Simulation summary

Pb3O2I2 (#62); r²SCAN+rVV10; ΔE(VB1–VB2): 0.00 eV
NaCa2SbO (#123); HSE06 hybrid DFT; theoretical bandgap energy: 1.35 eV
BeHgS2 (P-4m2); r2SCAN meta-GGA (remark: doubtful: the cell and its end members may not have kept one structure); ΔH_mix relative to BeS (F-43m) and HgS (F-43m): 85.58 meV per atom
AgZnGaTe3 (#8), self-trapped electron; r²SCAN+rVV10 (remark: no self-trapped carrier was found); trapping energy E_trap: 0.00 eV
Zr5MnSb2 (#140); r2SCAN meta-GGA (remark: metallic, and in good metals electrons carry most of the heat); Pugh's ductility index (B/G): 1.87; longitudinal wave velocity: 5.14 km/s; transverse elastic wave velocity vt: 2.87 km/s; Debye-averaged speed of sound: 3.20 km/s; characteristic Debye temperature Θ: 342 K; amorphous limit of the lattice thermal conductivity: 0.78 W/m·K
CaGa2P2 (#194), N on the P site, optimal growth conditions for forming the defect; r²SCAN with HSE06 band edges; energy of formation for net charge 0 with the electron chemical potential at the VBM: 1.23 eV; energy of formation for net charge -1 with the electron chemical potential at the VBM: 1.94 eV; energy of formation for net charge -2 with the electron chemical potential at the VBM: 2.77 eV
alpha-quartz SiO2 (P3221), Mg on Si's site next to S on O's site; HSE06 hybrid DFT (remark: Mg_Si–S_O(+3) has rearranged away from the named sites; Mg_Si–S_O(+3) may not be converged; the host may rearrange around Mg_Si–S_O(+3)); spin magnetic moment in the +3 charge state: 1 Bohr magnetons
C8H6ClNO3 (#78); r²SCAN+rVV10; distance to the convex hull: 373 meV per atom; energy of cohesion: 4.99 eV atom⁻¹; density ρ: 1.63 g/cm^3